the sodium tin bromide Na$_2$Sn$_3$Br$_8$ in C2/m was studied in r2SCAN+rVV10, where its energy of formation equals -1.06 eV/atom. Within r2SCAN+rVV10, the yttrium hafnium telluride Y$_2$HfTe$_5$ in C2/m is found to have an energy of formation of -1.36 eV/atom. the titanium tin carbide TiSnC$_2$ in P$\bar{4}$m2 was studied in DFT (PBE) (remark: doubtful: it includes the strain energy of another functional's geometry), where its energy of formation equals 0.35 eV/atom. Within r2SCAN meta-GGA, the lutetium manganese iron oxide LuMnFeO$_4$ in Imma is found to have an energy of formation of -2.48 eV/atom. Within r2SCAN meta-GGA, CsClO4 in P21/m is found to have an energy of formation of -0.75 eV/atom. In the lab, CsClO4 (orthorhombic, Pnma) shows a formation enthalpy of -103.86 kcal/mol (298 K). the strontium iron oxide Sr$_4$Fe$_4$O$_{11}$ in P4/mmm was studied in r2SCAN+U, where its energy of formation equals -2.31 eV/atom. Within DFT (PBE), the vanadium iron boride VFeB in P$\bar{6}$2m is found to have an energy of formation of -0.58 eV/atom. CaGeN$_2$ in R$\bar{3}$m was studied in r2SCAN meta-GGA, where its energy of formation equals -0.49 eV/atom. the calcium nickel carbide Ca$_4$Ni$_3$C$_5$ in C2/m was studied in r2SCAN+rVV10, where its energy of formation equals -0.26 eV/atom. Within r2SCAN+rVV10, RbK2HgF5 in C2/c, No. 15 is found to have an energy of formation of -2.49 eV/atom. Within HSEsol, the barium gallium tin sulfide BaGa$_2$SnS$_6$ in P1 is found to have an energy of formation of -1.06 eV/atom. Within r2SCAN+rVV10, NbBS in P$\bar{3}$m1 is found to have an energy of formation of -1.06 eV/atom. Within r2SCAN meta-GGA, intermetallic K$_4$BaBi$_2$ in Pmm2 is found to have an energy of formation of -0.66 eV/atom. Within r2SCAN meta-GGA, SbOBr in P21/m is found to have an energy of formation of -1.10 eV/atom. Within r2SCAN meta-GGA, the titanium molybdenum nitride TiMoN in R3m is found to have an energy of formation of -0.87 eV/atom. the lithium gallium oxide LiGaO$_2$ in I4$_1$/amd was studied in DFT (PBEsol), where its energy of formation equals -2.05 eV/atom. Within DFT (PBEsol), the lithium cadmium chloride Li$_2$CdCl$_4$ in Fd$\bar{3}$m is found to have an energy of formation of -1.55 eV/atom. InAl2P2As in P3m1 was studied in PET-OMAD-S (machine-learned potential), where its energy of formation equals -0.39 eV/atom. Pb$_2$SnS$_2$Se in I4/mmm was studied in DFT (PBE), where its energy of formation equals -0.50 eV/atom. the cadmium zinc bromide Cd$_2$ZnBr$_6$ in Cm was studied in r2SCAN+rVV10, where its energy of formation equals -0.98 eV/atom. Within MACE-MPA-0 (machine-learned potential), intermetallic Fe$_3$PtNi$_2$ in C2/m is found to have an energy of formation of -0.11 eV/atom. Within r2SCAN meta-GGA, the samarium erbium chloride SmErCl$_6$ in P$\bar{3}$ is found to have an energy of formation of -2.61 eV/atom. Within r2SCAN meta-GGA, the lanthanum platinum silicide LaPtSi$_3$ in I4mm is found to have an energy of formation of -0.88 eV/atom. AsSbSe$_2$Te in R3m was studied in PBE+D3 (remark: doubtful: it includes the strain energy of another functional's geometry), where its energy of formation equals -0.11 eV/atom. ZrSe2S in Pnma was studied in r2SCAN meta-GGA, where its energy of formation equals -1.31 eV/atom. Li2CrCl2F2 in Fdd2 was studied in r2SCAN+U, where its energy of formation equals -2.26 eV/atom. Within r2SCAN meta-GGA, Na3AuO3 in P42/mnm is found to have an energy of formation of -1.21 eV/atom. Within r2SCAN+rVV10, intermetallic RaAc$_2$Pd$_2$Pt in Cmcm is found to have an energy of formation of -0.83 eV/atom. Ag2SeO4 in Fddd was studied in r2SCAN meta-GGA, where its energy of formation equals -0.54 eV/atom. Experimentally, Ag2SeO4 (Fddd) has a formation enthalpy of -396 kJ/mol (298.15 K). the technetium aluminum boride TcAl$_3$B$_8$ in Fmmm was studied in r2SCAN meta-GGA, where its energy of formation equals -0.10 eV/atom. Within DFT (PBEsol), cubic perovskite CrSrO$_3$ in Pm$\bar{3}$m is found to have an energy of formation of -2.51 eV/atom. intermetallic Li$_2$MgPt in Fm$\bar{3}$m was studied in DFT (PBE), where its energy of formation equals -0.47 eV/atom.